1. a-SiCaOxNy (Si:Ca = 70:30, O:N = 51:49): r2SCAN (remark: a learned potential made the glass) zero-frequency dielectric constant 9.42